Q: What does DFT-PBE give for CeScS2 (P-3m1)?
A: The ρ is 4.96 g cm⁻³, the formation energy ΔEcp relative to the most competing phases is 122 meV per atom, the E_coh is 5.50 eV/atom and the density of states at the Fermi energy is 1.39 per eV per atom.

As measured, BaSiF6 (R-3m) has a density of 4.29 g/cm³ (rhombohedral).
Q: What does DFT-r2SCAN give for BaSiF6 (R-3m)?
A: The ρ is 4.44 g cm⁻³, the formation energy ΔEcp relative to the most competing phases is -159 meV per atom and the E_coh is 5.34 eV/atom.